{"compound": "hexagonal dysprosium cobalt boride DyCo4B", "space_group": "P6/mmm", "method": "r2SCAN meta-GGA", "shear modulus [GPa]": 77, "Young's modulus [GPa]": 201}
{"compound": "orthorhombic VPdPt intermetallic", "space_group": "Pmmn", "system": "2/2 superlattice", "method": "r2SCAN meta-GGA", "density [g/cm³]": 13.68, "mean distance to the nearest neighbour [Å]": 2.663, "lattice constant a [Å]": 2.721, "lattice constant b [Å]": 8.322, "lattice constant c [Å]": 7.560, "mean distance from Pt to its 12 nearest neighbours [Å]": 2.726}
{"compound": "triclinic TlPuH2Br8", "space_group": "P-1", "method": "r2SCAN+rVV10 shifted to the HSE06 gap", "refractive index at 589 nm (at 58° from b)": 1.86, "refractive index at 589 nm (at 15° from c)": 1.98, "refractive index at 589 nm (at 28° from a)": 2.11}
{"compound": "film of Nb6C5 on 4H-SiC(000-1)", "method": "r2SCAN meta-GGA", "interface energy [J/m²]": 1.51}
{"compound": "HfFe4Rh", "space_group": "F-43m", "method": "r2SCAN meta-GGA", "states at the Fermi level per eV per atom of its element (Hf 5d)": 0.57, "states at the Fermi level per eV per atom of its element (Fe 3d)": 0.59, "states at the Fermi level per eV per atom of its element (Rh 4d)": 0.74}
{"compound": "KNaSc2Cl8", "space_group": "P2/m", "method": "r2SCAN+rVV10", "field gradient Vzz (K) [×10²¹ V/m²]": -1.56, "field gradient's asymmetry (K)": 0.76, "quadrupole coupling size (K) [MHz]": 2.27, "highest NQR line (K) [MHz]": 1.24, "field gradient Vzz (Na) [×10²¹ V/m²]": -0.86, "field gradient's asymmetry (Na)": 0.62}
{"compound": "monoclinic NaY(PO4)F", "space_group": "C2/m", "system": "Mg substituting for Na, at the allowed chemical potentials that minimize its formation energy", "method": "r2SCAN with HSE06 band edges", "formation energy with Fermi level in mid gap [eV]": 1.20}
{"compound": "hexagonal molybdenum nickel phosphide MoNiP", "space_group": "P-62m", "method": "r2SCAN meta-GGA", "resistivity times mean free path along worst axis [×10⁻¹⁶ Ω m²]": 17.6}
{"compound": "triclinic potassium thallium tungsten bromide K2TlWBr8", "space_group": "P-1", "method": "r2SCAN+U+rVV10 shifted to the HSE06 gap", "refractive index at long wavelengths": 2.35, "electronic permittivity": 5.54, "refractive index at 589 nm": 2.06, "birefringence at long wavelengths": 0.472, "birefringence at 589 nm": 0.452, "onset of direct absorption at 1 per μm [eV]": 0.78}
{"compound": "rhombohedral CeAl(BO3)2", "space_group": "R-3", "method": "r2SCAN+U", "mean electron mass [m_e]": 6.70}
{"compound": "tetragonal calcium nickel oxide Ca2NiO4", "space_group": "I4/mmm", "method": "r2SCAN+U", "net moment [μB/atom]": 0.0}
{"compound": "monoclinic Co2Ge3O8", "space_group": "C2/m", "method": "r2SCAN+U", "hole mass (along b) [m_e]": 1.4, "hole mass (at 2° from a) [m_e]": 7.5, "hole mass (at 2° from the normal to the ab plane) [m_e]": 29}
{"compound": "monoclinic potassium uranium tin sulfide K2USn2S6", "space_group": "C2/m", "method": "r2SCAN+rVV10", "distance to the next valence band [eV]": 0.38}
{"compound": "tetragonal calcium nickel cobalt oxide Ca2NiCoO6", "space_group": "I4/m", "method": "r2SCAN+U", "interband ε2 (0.5 eV)": 20, "interband ε2 (0.75 eV)": 16, "interband ε2 (1 eV)": 18, "interband ε2 (1.25 eV)": 14, "interband ε2 (1.5 eV)": 9.4, "interband ε2 (2 eV)": 11}
{"compound": "K2LaO6At", "space_group": "Fm-3m", "system": "(110) surface, 9.2 Å film", "method": "DFT (PBEsol)", "surface ionization energy [eV]": 5.6}
{"compound": "monoclinic calcium niobium oxide Ca2Nb2O7", "space_group": "P21", "method": "r2SCAN meta-GGA", "largest shear thickness coupling k2 [%]": 1.8, "largest clamped film e31f [C/m²]": 0.87}
{"compound": "orthorhombic potassium strontium rhenium hydride KSrReH9", "space_group": "Pnma", "method": "r2SCAN meta-GGA", "mean Bader basin volume (K) [Å³]": 20.5, "mean Bader basin volume (Sr) [Å³]": 18.8, "mean Bader basin volume (Re) [Å³]": 13.6, "mean Bader basin volume (H) [Å³]": 8.5}
{"compound": "monoclinic yttrium scandium selenide YScSe3", "space_group": "C2/m", "system": "Mg substituting for Sc, 2d position, fractional coordinates 0, 0.5, 0.5, optimal growth conditions for forming this defect", "method": "r2SCAN+rVV10 with HSE06 band edges", "formation energy with Fermi level at valence band top (charge 0) [eV]": 0.92, "formation energy with Fermi level at valence band top (charge -1) [eV]": 0.93}
{"compound": "C9H7BrO2", "space_group": "P1", "method": "r2SCAN+rVV10", "distance to the next valence band [eV]": 0.01}
{"compound": "scheelite-type YPO4", "method": "r2SCAN meta-GGA", "shear modulus [GPa]": 76, "Young's modulus [GPa]": 198}
{"compound": "phosphorene/WSTe bilayer", "method": "r2SCAN+rVV10", "binding energy [meV/Å²]": 18.8, "spacing [Å]": 3.72, "interface dipole [eV]": 0.152}
{"compound": "monoclinic scandium tantalum oxide ScTaO4", "space_group": "C2/m", "method": "HSE06 hybrid DFT", "transverse speed of sound in a polycrystal [km/s]": 3.189, "elastic Debye temperature [K]": 446.9}
{"compound": "orthorhombic Ba2InGeTe5", "space_group": "Cmc21", "method": "r2SCAN+rVV10", "states at the Fermi level per eV per atom of its element (Te 5p)": 0.48}
{"compound": "Na2PtO2(010) on top of RbCaF3(100)", "method": "r2SCAN+rVV10", "work of separation [J/m²]": 0.97, "shortest distance across [Å]": 2.21, "interface dipole [eV]": 0.55}
{"compound": "cubic MnRhIrGa intermetallic", "space_group": "F-43m", "system": "Mössbauer signal from 193Ir nuclei", "method": "r2SCAN meta-GGA", "isomer shift against Ir metal (Ir) [mm/s]": -0.57}
{"compound": "orthorhombic magnesium platinum silicide MgPtSi", "space_group": "Pnma", "method": "r2SCAN meta-GGA", "field gradient Vzz (Mg) [×10²¹ V/m²]": 0.96, "field gradient's asymmetry (Mg)": 0.41, "quadrupole coupling size (Mg) [MHz]": 4.62, "highest NQR line (Mg) [MHz]": 1.34, "field gradient Vzz (Si) [×10²¹ V/m²]": -1.83, "field gradient's asymmetry (Si)": 0.71}
{"compound": "orthorhombic ScCu5In7 intermetallic", "space_group": "Imm2", "method": "r2SCAN meta-GGA", "field gradient Vzz (Sc) [×10²¹ V/m²]": 0.50, "field gradient's asymmetry (Sc)": 0.74, "quadrupole coupling size (Sc) [MHz]": 2.68, "highest NQR line (Sc) [MHz]": 0.540}
{"compound": "rhombohedral calcium silver mercury bromide CaAg2HgBr6", "space_group": "R3", "method": "r2SCAN+rVV10 shifted to the HSE06 gap", "theoretical onset above band gap [eV]": 0.46, "onset of direct absorption at 10 per μm [eV]": 3.37, "direct absorption at 589 nm [per μm]": 0.00, "efficiency of an ideal solar cell 0.5 μm thick by direct absorption [%]": 11.1}
{"compound": "trigonal SrPdPt2Ga2 intermetallic", "space_group": "P-3m1", "method": "r2SCAN meta-GGA", "interband ε2 (0.5 eV)": 63, "interband ε2 (0.75 eV)": 45, "interband ε2 (1 eV)": 23, "interband ε2 (1.25 eV)": 12, "interband ε2 (1.5 eV)": 8.1, "interband ε2 (2 eV)": 9.7}
{"compound": "monoclinic C16H14ClNO", "space_group": "P21", "method": "r2SCAN+rVV10", "mean electron mass [m_e]": 7.90}
{"compound": "K3Sb(0001) on top of Ga4GeO8(20-1)", "method": "r2SCAN+rVV10", "work of separation [J/m²]": 0.54, "shortest distance across [Å]": 2.57, "interface dipole [eV]": -2.94}
{"compound": "rhombohedral HfSTe", "space_group": "R-3m", "method": "RPA@r2SCAN", "energy of formation [eV/atom]": -1.4}